Computed values

At the r²SCAN+rVV10 level, Cmc21 Si2N2O(110) on Fm-3m ScN(100) shows a W_sep of 1.70 J m-2, a closest atomic contact across the interface of 1.79 Å and an interfacial dipole of 2.34 eV.

According to r²SCAN, sulfur dissolved at low concentration in MgCu2-type lanthanum dialuminide (remark: it replaces Al; with a chemical potential of -0.69 eV for the replaced atom) has an impurity solution energy relative to its pure element of -1.03 eV.

At the HSE06 + SOC level, p-type carriers in SSb2Se2 (R-3m, #166) shows a Seebeck coefficient (1e+18 cm⁻³ doping, 300 K) of 252 μV/K, a Seebeck coefficient (1e+19 cm⁻³ doping, 300 K) of 111 μV/K and a Seebeck coefficient (1e+20 cm⁻³ doping, 300 K) of 76 μV/K.

At the r²SCAN level, the (01-12) surface of Mg2NiCu3 (R-3m) (ending in Mg over NiCu) shows a workfunction of 3.6 eV.

According to r²SCAN+U, B2CaO6V (P-1, #2) has a square root of the per-axis mean-square displacement (MSD) of Ca at 298 K of 0.086 Å, a square root of the per-axis mean-square displacement (MSD) of V at 298 K of 0.066 Å, a square root of the per-axis mean-square displacement (MSD) of B at 298 K of 0.074 Å and a square root of the per-axis mean-square displacement (MSD) of O at 298 K of 0.084 Å.

At the r²SCAN+rVV10 with HSE06 band edges level, the SrMg2N2(0001)/Ge2Sb2Te5(0001) interface shows a valence-band edge of the film above that of the substrate of -0.21 eV and a conduction-band edge of the film above that of the substrate of 2.40 eV.

According to GGA-PBEsol, C4Eu3Fe4La (I4mm, #107) has a heat of formation of -0.2 eV atom⁻¹.

According to r²SCAN, the ordered ScIn0.75Al0.25 (001) surface (P4/mmm, #123) (In-terminated, with Sc, In, Sc and In beneath) has a workfunction of 4.1 eV.

At the r²SCAN+rVV10 level, P-3m1 Nd2O3(0001) on P213 RuSi(100) shows a W_sep of 1.81 J m-2, a closest atomic contact across the interface of 1.72 Å and an interfacial dipole of -1.19 eV.

According to r²SCAN+SOC, MgSc2 (Cmcm, #63) has a computed VBM–CBM gap of 0.0 eV.

According to r²SCAN+rVV10, Br3H3NSc (P-1, #2) has an energy spacing of the two uppermost valence bands of 0.03 eV.

At the r²SCAN level, the 193Ir Mössbauer parameters of Hf2IrRu (P4/mmm, #123) shows an isomeric shift of iridium referred to Ir metal of 1.42 mm/s.